Calculated properties

[HSE06 + SOC] B3H18LiMgN2 (P6_3/m, hexagonal), holes (remark: The holes are so heavy that they may hop rather than move in bands, which the calculation assumes): thermoelectric power (TEP) at 300 K with doping of 1e+18 per cubic centimetre = 704 uV/K, thermoelectric power (TEP) at 300 K with doping of 1e+19 per cubic centimetre = 507 uV/K, thermoelectric power (TEP) at 300 K with doping of 1e+20 per cubic centimetre = 315 uV/K, thermoelectric power (TEP) at 300 K with doping of 1e+21 per cubic centimetre = 157 uV/K
[r2SCAN + SOC] AsBO5Pb (P3_1, trigonal), holes: thermoelectric power (TEP) at 300 K with doping of 1e+18 per cubic centimetre = 683 uV/K, thermoelectric power (TEP) at 300 K with doping of 1e+19 per cubic centimetre = 485 uV/K, thermoelectric power (TEP) at 300 K with doping of 1e+20 per cubic centimetre = 286 uV/K, thermoelectric power (TEP) at 300 K with doping of 1e+21 per cubic centimetre = 89 uV/K
[r2SCAN + SOC] La2O(CN2)2 (C2/c), electrons: thermoelectric power (TEP) at 300 K with doping of 1e+18 per cubic centimetre = -620 uV/K, thermoelectric power (TEP) at 300 K with doping of 1e+19 per cubic centimetre = -423 uV/K, thermoelectric power (TEP) at 300 K with doping of 1e+20 per cubic centimetre = -233 uV/K, thermoelectric power (TEP) at 300 K with doping of 1e+21 per cubic centimetre = -85 uV/K
[r2SCAN + SOC] monoclinic fergusonite-type holmium orthoniobate, electrons: thermoelectric power (TEP) at 300 K with doping of 1e+18 per cubic centimetre = -662 uV/K, thermoelectric power (TEP) at 300 K with doping of 1e+19 per cubic centimetre = -464 uV/K, thermoelectric power (TEP) at 300 K with doping of 1e+20 per cubic centimetre = -272 uV/K, thermoelectric power (TEP) at 300 K with doping of 1e+21 per cubic centimetre = -119 uV/K
[HSE06 + SOC] forsterite (dimagnesium silicate), holes: thermoelectric power (TEP) at 300 K with doping of 1e+18 per cubic centimetre = 608 uV/K, thermoelectric power (TEP) at 300 K with doping of 1e+19 per cubic centimetre = 410 uV/K, thermoelectric power (TEP) at 300 K with doping of 1e+20 per cubic centimetre = 220 uV/K, thermoelectric power (TEP) at 300 K with doping of 1e+21 per cubic centimetre = 74 uV/K
[HSE06 + SOC] potassium sulphite (K2SO3) (P-3m1, trigonal), holes (remark: The holes are so heavy that they may hop rather than move in bands, which the calculation assumes): thermoelectric power (TEP) at 300 K with doping of 1e+18 per cubic centimetre = 742 uV/K, thermoelectric power (TEP) at 300 K with doping of 1e+19 per cubic centimetre = 544 uV/K, thermoelectric power (TEP) at 300 K with doping of 1e+20 per cubic centimetre = 346 uV/K, thermoelectric power (TEP) at 300 K with doping of 1e+21 per cubic centimetre = 157 uV/K
[r2SCAN + SOC] BaMo2O5(SeO3)2 (Cmc21), electrons: thermoelectric power (TEP) at 300 K with doping of 1e+18 per cubic centimetre = -638 uV/K, thermoelectric power (TEP) at 300 K with doping of 1e+19 per cubic centimetre = -440 uV/K, thermoelectric power (TEP) at 300 K with doping of 1e+20 per cubic centimetre = -245 uV/K, thermoelectric power (TEP) at 300 K with doping of 1e+21 per cubic centimetre = -74 uV/K
[r2SCAN + SOC] ZnBeSe2 (Pmn21), electrons: thermoelectric power (TEP) at 300 K with doping of 1e+18 per cubic centimetre = -306 uV/K, thermoelectric power (TEP) at 300 K with doping of 1e+19 per cubic centimetre = -149 uV/K, thermoelectric power (TEP) at 300 K with doping of 1e+20 per cubic centimetre = -138 uV/K, thermoelectric power (TEP) at 300 K with doping of 1e+21 per cubic centimetre = -63 uV/K
[r2SCAN + SOC] HgMgSe2 (Pmn2_1, orthorhombic), electrons: thermoelectric power (TEP) at 300 K with doping of 1e+18 per cubic centimetre = -235 uV/K, thermoelectric power (TEP) at 300 K with doping of 1e+19 per cubic centimetre = -84 uV/K, thermoelectric power (TEP) at 300 K with doping of 1e+20 per cubic centimetre = -25 uV/K
[r2SCAN + SOC] AsILi6S5 (Cc, monoclinic), holes: thermoelectric power (TEP) at 300 K with doping of 1e+18 per cubic centimetre = 586 uV/K, thermoelectric power (TEP) at 300 K with doping of 1e+19 per cubic centimetre = 390 uV/K, thermoelectric power (TEP) at 300 K with doping of 1e+20 per cubic centimetre = 209 uV/K
[r2SCAN + SOC] AgAsSe2 (R-3m, rhombohedral), holes (remark: The undoped crystal's own electrons and holes change the coefficient by 10 μV/K or more up to 10¹⁹ per cm³ at 300 K, up to 10²⁰ at 600 K and up to 10²⁰ at 900 K, and the second set's often at heavier doping and lower temperature too. Those values, of which some even have their sign reversed, hang on the gap, and on giving electrons and holes the same relaxation time. r2SCAN usually makes a gap too narrow. HSE06 gives these bands a gap of 0.36 eV): thermoelectric power (TEP) at 300 K with doping of 1e+18 per cubic centimetre = 6 uV/K, thermoelectric power (TEP) at 300 K with doping of 1e+19 per cubic centimetre = 257 uV/K, thermoelectric power (TEP) at 300 K with doping of 1e+20 per cubic centimetre = 199 uV/K, thermoelectric power (TEP) at 300 K with doping of 1e+21 per cubic centimetre = 73 uV/K
[HSE06 + SOC] pyrochlore O7Sn2Ta2, holes (remark: The holes are so heavy that they may hop rather than move in bands, which the calculation assumes): thermoelectric power (TEP) at 300 K with doping of 1e+18 per cubic centimetre = 792 uV/K, thermoelectric power (TEP) at 300 K with doping of 1e+19 per cubic centimetre = 594 uV/K, thermoelectric power (TEP) at 300 K with doping of 1e+20 per cubic centimetre = 396 uV/K, thermoelectric power (TEP) at 300 K with doping of 1e+21 per cubic centimetre = 201 uV/K